Formula	Symmetry	Case	Method	Result
Zn8S2TeSe5	Pm	-	LC-ωPBE	median optical transition energy 11.62 eV
Ta3SBr7	Cm	-	r2SCAN+rVV10	phonon free energy Fph(50 K) 29 meV atom⁻¹; phonon free energy Fph(100 K) 25 meV atom⁻¹; phonon free energy Fph(200 K) 4 meV atom⁻¹; phonon free energy Fph(298 K) -28 meV atom⁻¹; phonon free energy Fph(600 K) -169 meV atom⁻¹; phonon free energy Fph(1000 K) -415 meV atom⁻¹
HfFePdAl	F-43m	-	r2SCAN+SOC	Pd orbital moment for magnetization along the c axis 0.016 μ_B; mL(Pd) with spins along the a direction 0.002 μ_B
Ti2GeN	P63/mmc	(10-12) surface	r²SCAN	workfunction 3.59 eV
Ca4InSi3	Pmm2	-	r²SCAN	main component Vzz of the EFG tensor at In -4.74 ×10²¹ V/m²; ηQ(In) 0.09; magnitude of CQ(In) 88.5 MHz; highest ν_NQR(In) 14.7 MHz
Ba3Sr4Mg	P4/mmm	-	r²SCAN	mean atomic volume 55.6 Å^3/atom
MgRhAl3	Pnma	-	r²SCAN	Rh 4d PDOS per atom integrated over occupied states 8.6; centre of gravity of the occupied Rh 4d states with respect to the Fermi energy -3.22 eV; Al 3p PDOS per atom integrated over occupied states 2.3; centre of gravity of the occupied Al 3p states with respect to the Fermi energy -3.63 eV
SrAg2RuF8	P2/m	-	r2SCAN shifted to the HSE06 gap	calculated absorption onset relative to the band gap 0.04 eV; photon energy hν at the 10 per micron onset of direct absorption 2.45 eV; direct optical absorption coefficient α at λ = 589 nm 0.00 per μm; theoretical maximum power conversion efficiency of a 0.5 μm thick solar cell from direct absorption 16.3 %